Simulation summary

We ran DFT (r2SCAN) on tetragonal Mg₁₄O₁₆VZn [P4/mmm, No. 123] and found that its molecular-field ordering temperature is 202 K, its ΘCW is -199 K, its magnon bandwidth is 36 meV and its maximum magnon velocity is 23 km s⁻¹.
When Sc5GaSb2 [I4/mcm] is calculated with DFT (r2SCAN), the molecular-field ordering temperature is 693 K, the ΘCW is 672 K and the magnon bandwidth is 959 meV.
We ran r2SCAN+U+rVV10 on monoclinic Br₆KTiV [C2/c, No. 15] and found that its molecular-field ordering temperature is 33 K and its ΘCW is 20 K.
When tetragonal BiIr₄La₂Sb₃ [P4̄m2, No. 115] is calculated with DFT (r2SCAN), the molecular-field ordering temperature is 276 K, the ΘCW is 276 K and the magnon bandwidth is 577 meV.
When orthorhombic MnO₅Sr₂Y [Cmc2₁, No. 36] is calculated with r2SCAN+U, the molecular-field ordering temperature is 105 K, the ΘCW is -92 K, the magnon bandwidth is 14 meV and the maximum magnon velocity is 6.9 km s⁻¹.
When monoclinic Bi₂F₈Fe [C2/m, No. 12] is calculated with r2SCAN+U+rVV10, the molecular-field ordering temperature is 5.0 K, the ΘCW is -5.2 K, the magnon bandwidth is 0.67 meV and the maximum magnon velocity is 0.36 km s⁻¹.
We ran DFT (r2SCAN) on trigonal Fe₂O₉Sr₃Ti [P3̄m1, No. 164] and found that its molecular-field ordering temperature is 703 K, its ΘCW is 703 K and its magnon bandwidth is 202 meV.
When monoclinic CuO₆Ta₂ [C2/m, No. 12] is calculated with r2SCAN+U, the molecular-field ordering temperature is 21 K, the ΘCW is -17 K, the magnon bandwidth is 13 meV, the maximum magnon velocity is 8.9 km s⁻¹ and the magnon velocity (minimum) is 0.46 km s⁻¹.
When orthorhombic BaMg₂MnTe₄ [Cmcm, No. 63] is calculated with DFT (r2SCAN), the molecular-field ordering temperature is 190 K, the ΘCW is -234 K and the magnon bandwidth is 22 meV.
We ran DFT (r2SCAN) on MnCo2NiGa4 [R-3m] and found that its molecular-field ordering temperature is 845 K and its ΘCW is 622 K.
We ran DFT (r2SCAN) on monoclinic AuV [C2/m, No. 12] (remark: The state that began with all its spins parallel has moments of quite other sizes, and lies 33 meV per spin above this order in r2SCAN, which is far less than in the model. So its spins don't follow the model, and none of these values can be relied on) and found that its molecular-field ordering temperature is 862 K, its ΘCW is -1600 K, its magnon bandwidth is 402 meV and its maximum magnon velocity is 130 km s⁻¹.
When K3Ti2Br9 [P21] is calculated with r2SCAN+U+rVV10, the molecular-field ordering temperature is 66 K, the ΘCW is -62 K, the magnon bandwidth is 12 meV and the maximum magnon velocity is 8.0 km s⁻¹.
When monoclinic CoLa₃Ru [P2₁/m, No. 11] is calculated with DFT (r2SCAN), the molecular-field ordering temperature is 833 K and the ΘCW is 819 K.
We ran DFT (r2SCAN) on TiPd [P4/mmm] and found that its molecular-field ordering temperature is 299 K.
We ran DFT (r2SCAN) on monoclinic CuO₆PtSr₃ [C2/c, No. 15] and found that its molecular-field ordering temperature is 27 K and its ΘCW is -26 K.
We ran DFT (r2SCAN) on hexagonal Ir₂K₃O₉Y [P6₃/mmc, No. 194] and found that its molecular-field ordering temperature is 527 K, its ΘCW is -678 K, its magnon bandwidth is 143 meV and its maximum magnon velocity is 79 km s⁻¹.
When triclinic Ba₃Mn₃N₅ [P1̄, No. 2] is calculated with DFT (r2SCAN), the molecular-field ordering temperature is 771 K, the ΘCW is -898 K, the magnon bandwidth is 252 meV and the maximum magnon velocity is 62 km s⁻¹.
We ran DFT (r2SCAN) on Mg14ZnMnO16 [Pmmm] and found that its molecular-field ordering temperature is 160 K, its ΘCW is -156 K, its magnon bandwidth is 17 meV and its maximum magnon velocity is 11 km s⁻¹.
When Cs2AgCrI6 [Fm-3m] is calculated with r2SCAN+U+rVV10, the molecular-field ordering temperature is 56 K, the ΘCW is -167 K and the magnon bandwidth is 19 meV.
We ran DFT (r2SCAN) on tetragonal CeF₈K₂Rb [I4̄m2, No. 119] and found that its molecular-field ordering temperature is 126 K, its ΘCW is 126 K and its magnon bandwidth is 1130 meV.
When monoclinic AgFe₂N₃Sr₂ [C2/c, No. 15] is calculated with DFT (r2SCAN), the molecular-field ordering temperature is 1630 K, the ΘCW is -1660 K, the magnon bandwidth is 289 meV and the maximum magnon velocity is 110 km s⁻¹.